Within HSE06 with spin–orbit coupling, holes in BaSnSi2O6 (Cmcm) (remark: The holes are so heavy that they may hop rather than move in bands, which the calculation assumes) is found to have a Seebeck coefficient at room temperature and a carrier concentration of 1e+18 cm⁻³ of 733 μV K⁻¹, a Seebeck coefficient at room temperature and a carrier concentration of 1e+19 cm⁻³ of 535 μV K⁻¹, a Seebeck coefficient at room temperature and a carrier concentration of 1e+20 cm⁻³ of 337 μV K⁻¹ and a Seebeck coefficient at room temperature and a carrier concentration of 1e+21 cm⁻³ of 142 μV K⁻¹.
Hole carriers in BaFS$_{2}$Sc (P4/mmm) was studied in r²SCAN with spin–orbit coupling, where its Seebeck coefficient at room temperature and a carrier concentration of 1e+18 cm⁻³ equals 457 μV K⁻¹, its Seebeck coefficient at room temperature and a carrier concentration of 1e+19 cm⁻³ equals 263 μV K⁻¹, its Seebeck coefficient at room temperature and a carrier concentration of 1e+20 cm⁻³ equals 104 μV K⁻¹ and its Seebeck coefficient at room temperature and a carrier concentration of 1e+21 cm⁻³ equals 44 μV K⁻¹.
Hole carriers in Ca$_{2}$MoO$_{5}$ (C2) was studied in r²SCAN with spin–orbit coupling, where its Seebeck coefficient at room temperature and a carrier concentration of 1e+18 cm⁻³ equals 690 μV K⁻¹, its Seebeck coefficient at room temperature and a carrier concentration of 1e+19 cm⁻³ equals 492 μV K⁻¹, its Seebeck coefficient at room temperature and a carrier concentration of 1e+20 cm⁻³ equals 297 μV K⁻¹ and its Seebeck coefficient at room temperature and a carrier concentration of 1e+21 cm⁻³ equals 126 μV K⁻¹.
Hole carriers in NaCl·2H$_{2}$O (P2$_{1}$/c) was studied in HSE06 with spin–orbit coupling (remark: The holes are so heavy that they may hop rather than move in bands, which the calculation assumes), where its Seebeck coefficient at room temperature and a carrier concentration of 1e+18 cm⁻³ equals 792 μV K⁻¹, its Seebeck coefficient at room temperature and a carrier concentration of 1e+19 cm⁻³ equals 594 μV K⁻¹, its Seebeck coefficient at room temperature and a carrier concentration of 1e+20 cm⁻³ equals 395 μV K⁻¹ and its Seebeck coefficient at room temperature and a carrier concentration of 1e+21 cm⁻³ equals 196 μV K⁻¹.